First-principles data

When epsilon1-copper germanide (Cu3Ge) is calculated with r²SCAN, harmonic, the upper edge divided by lower edge of the lowest-frequency gap in the r2SCAN phonon spectrum (set to 1 without a gap) is 1, the vibrational zero-point energy at the r²SCAN level is 27.1 meV/atom and the r2SCAN vibrational entropy at 298 K is 142.8 J/(mol K). We ran r²SCAN+rVV10 on amorphous 73SnO2–27ZrO2 (mol%) (remark: a learned potential made the glass) and found that its vibrational entropy (300 K) is 2.32 k_B per atom and its E_ZPE is 68.8 meV/atom. When In2Au3Pd3 (Pmmm) is calculated with PBEsol+DMFT, the linear specific heat coefficient γ is 5.344 mJ/(mol K²). When InRhHf2 (P4/mmm) is calculated with DFT (r2SCAN), the energy above hull (E_hull) is 104 meV/atom, the E_coh is 5.66 eV/atom, the DOS at the Fermi level is 0.67 per eV per atom, the bare linear specific-heat coefficient γb is 6.32 mJ/(mol K²), the crystal density is 12.35 g/cc and the SOC-corrected formation energy is -0.522 eV/atom.